r²SCAN+rVV10 run on C2H16N2Na4O16P4Zn [P-1] finished: B/G = 1.90, longitudinal wave speed c_L = 5.75 km/s, transverse elastic wave velocity v_t = 3.20 km/s, mean sound velocity v_m = 3.56 km/s, Θ_D = 508 K, amorphous limit of the lattice thermal conductivity = 1.6 W/(m K)
r²SCAN+rVV10 run on InCuTeS(011) [I212121], terminated by Cu over S, from the bulk band edges finished: valence band maximum below the vacuum level = 5.02 eV
HSE06+D3(BJ) run on Ga2AlInTeSe3 [Cm], +0.8% biaxial strain in the (100) plane finished: V/N = 26.4 Å^3/atom
r²SCAN run on Cs2AgCdF6 (cesium silver cadmium fluoride) [I4/mmm] finished: ΔE_f = -2.38 eV per atom
r²SCAN run on intermetallic Sr2Cu2In3 [C2/m] finished: V_zz(Sr) = -4.70 ×10²¹ V/m², Sr quadrupolar asymmetry parameter η_Q = 0.90, Sr quadrupolar coupling constant C_Q (absolute value) = 34.7 MHz, highest zero-field quadrupole resonance frequency of the Sr nuclei = 5.38 MHz, V_zz(Cu) = 2.20 ×10²¹ V/m², Cu quadrupolar asymmetry parameter η_Q = 0.39
r²SCAN run on Co3Cu [I4/mmm] finished: V/N = 11.0 Å^3/atom
r²SCAN run on tetragonal Sn3Ru2 finished: Im ε_inter at ħω = 0.5 eV = 0.14, Im ε_inter at ħω = 0.75 eV = 0.40, Im ε_inter at ħω = 1 eV = 4.6, Im ε_inter at ħω = 1.25 eV = 23, Im ε_inter at ħω = 1.5 eV = 28, Im ε_inter at ħω = 2 eV = 20
r²SCAN with HSE06 band edges run on Cu2Al2TeSe3 [C2], Si on Al's site finished: 0–0 transition energy for hole capture starting from charge state 0 = 1.57 eV, lattice reorganization energy λ (h⁺ capture, initial q = 0) = 0.43 eV, mean phonon energy ħω for hole capture at q = 0 = 21 meV, HR factor S, lower limit (h⁺ capture, charge state 0) = 21.0, classical activation energy for non-radiative capture of a hole by the defect with charge 0 = 0.75 eV, photoluminescence peak energy for radiative recombination of a valence-band hole with the defect in charge state 0 = 1.14 eV
DD-r²SCANH run on Mg2CdZn3O6 (magnesium cadmium zinc oxide) [P3m1], +1.6% biaxial strain in the (10-10) plane finished: calculated smallest direct gap = 3.777 eV
HSE06+SOC run on interface of GaAs with Al0.8125Ga0.1875As0.625P0.375, pseudomorphic on GaAs0.9375P0.0625(001) finished: barrier height for electrons going from GaAs to Al0.8125Ga0.1875As0.625P0.375 = 0.004 eV, barrier height for holes going from GaAs to Al0.8125Ga0.1875As0.625P0.375 = 0.624 eV, calculated E_g(GaAs) = 1.316 eV, calculated E_g(Al0.8125Ga0.1875As0.625P0.375) = 1.944 eV
r²SCAN run on DyFe2B2 (dysprosium iron boride) [I4/mmm] finished: volume-normalized absorption cross section of a small nanosphere in water (400–700 nm) = 14 μm²/μm³, volume-normalized absorption cross section of a small nanosphere in water (700–1350 nm) = 5.8 μm²/μm³
r²SCAN+rVV10 run on Ca3SnBr8 (calcium tin bromide) [R-3m] finished: E_hull = 14 meV atom⁻¹, crystal binding energy relative to isolated atoms = 3.75 eV per atom, crystal density = 3.73 g/cm³, E_form (SOC) = -1.912 eV per atom
vdW-DF2 run on Ca3GeO5 [P-43m], -1% biaxial strain in the (001) plane (remark: doubtful) finished: directionally averaged hole effective mass (harmonic mean) = 2.135 m0
r²SCAN+rVV10 run on glassy B0.48C0.13N0.39 (ρ = 3.109 g/cm³) (remark: a learned potential made the glass; the glass is under strong stress) finished: cell pressure = 12.9 GPa
r²SCAN run on NiCuTe (nickel copper telluride) [F-43m], -3% biaxial strain in the (001) plane, other dimensions held finished: lowest optical-branch frequency at the BZ center (negative for an imaginary mode) = 132.0 cm-1
r²SCAN run on La2Ir4GaSi3 (lanthanum iridium gallium silicide) [P-4m2] finished: V_zz(La) = 6.21 ×10²¹ V/m², La quadrupolar asymmetry parameter η_Q = 0.33, La quadrupolar coupling constant C_Q (absolute value) = 30.9 MHz, highest zero-field quadrupole resonance frequency of the La nuclei = 6.55 MHz, V_zz(Ga) = -2.44 ×10²¹ V/m², Ga quadrupolar asymmetry parameter η_Q = 0.00
r²SCAN+U+rVV10 run on CuSb2F8 [C2/m] finished: V/N = 15.0 Å^3/atom
r²SCAN+SOC run on BaSr2Te3 (barium strontium telluride) [P-3m1] finished: conductivity-to-relaxation-time ratio (undoped, a direction, 900 K) = 0.00016 ×10¹⁸ per Ω m s, conductivity-to-relaxation-time ratio (undoped, c direction, 900 K) = 0.00015 ×10¹⁸ per Ω m s
HSE06+SOC run on Sr2CeO4 (strontium cerium oxide) [Pbam], p-type transport finished: Seebeck coefficient α for a doping density of 1e+18/cm³ at 300 K = 642 μV K⁻¹, Seebeck coefficient α for a doping density of 1e+19/cm³ at 300 K = 445 μV K⁻¹, Seebeck coefficient α for a doping density of 1e+20/cm³ at 300 K = 256 μV K⁻¹, Seebeck coefficient α for a doping density of 1e+21/cm³ at 300 K = 119 μV K⁻¹
r²SCAN run on IrSn2 on top of Ge(111) finished: interfacial energy = 0.69 J/m2
r²SCAN run on rock salt MgS finished: phononic thermal conductivity κ_ph parallel to the crystallographic a axis at 300 K from the BTE at the r2SCAN level = 17.02 W/(m K), κ_ph(300 K) parallel to b from the Peierls–Boltzmann equation at the r²SCAN level = 17.02 W/(m K), phonon thermal conductivity along the c axis at 300 K from r2SCAN Boltzmann transport calculations = 17.02 W/(m K), thermal-conductivity-weighted median phonon mean free path at 300 K from r2SCAN BTE calculations = 18.2 nm, r2SCAN-BTE orientationally averaged lattice thermal conductivity at 300 K in the isotopically pure limit = 17.94 W/(m K), four-phonon (4ph) share of scattering among the phonons responsible for heat transport at 300 K from the Peierls–Boltzmann equation in r2SCAN = 21.0 %
HSE06 run on NiCoSe4 (nickel cobalt selenide) [P21/c] finished: calculated E_g (one spin channel) = 1.63 eV
r²SCAN+rVV10 run on Ni3RhTe8 (nickel rhodium telluride) [C2/m] finished: L* (CIELAB colour) = 83, CIELAB a* = -1, CIE b* = 5, metric chroma C*_ab = 5
HSE06+SOC run on intermetallic K2AuBi [Cmcm] finished: Seebeck coefficient S_a of the undoped material at 900 K = -523 μV K⁻¹, S_b (undoped, 900 K) = 154 μV K⁻¹, Seebeck coefficient S_c of the undoped material at 900 K = -466 μV K⁻¹
r²SCAN run on intermetallic NbCo4Ru [F-43m] finished: magnetization = 1.18 T, DOS spin polarization at E_F = -17 %
r²SCAN+rVV10 run on Os2K4OCl10 [I4/mmm] finished: E_hull = 0.0 meV atom⁻¹, crystal binding energy relative to isolated atoms = 3.73 eV per atom, crystal density = 3.57 g/cm³, E_form (SOC) = -1.562 eV per atom
r²SCAN+rVV10 with HSE06 band edges run on C19H13BrO3S [P-1], vacancy on the carbon sublattice, site 2i at 0.1 0.12 0.43, in equilibrium with the phases into which the crystal would decompose finished: energy of defect formation with the Fermi level at the gap centre = 0.81 eV
r²SCAN run on NaP2TeO8 [C2/m] finished: calculated energy gap = 0.00 eV
PBEsol run on Hg2Cd4S3TeSe2 [Cm], -1.2% biaxial strain in the (001) plane finished: lowest optical-branch frequency at the BZ center (negative for an imaginary mode) = 22.53 cm-1
r²SCAN+rVV10 run on C6H4Cl2O2 [P21/c] finished: ΔE_f = -0.35 eV per atom
r²SCAN with HSE06 band edges run on GaAgSeS [I212121], vacancy on the sulfur sublattice, in the growth that favours it most finished: energy of defect formation with the Fermi level at the gap centre = 1.63 eV
r²SCAN run on BaSb2Xe5F22 [Fmmm] finished: Raman shift of the strongest line = 57 cm-1, integrated intensity of the strongest Raman line as a percentage of the total = 15, absolute Raman scattering efficiency of the strongest line = 81 ×10⁻⁹ per cm per sr, total Raman scattering efficiency S = 530 ×10⁻⁹ per cm per sr, average electronic dielectric constant = 2.25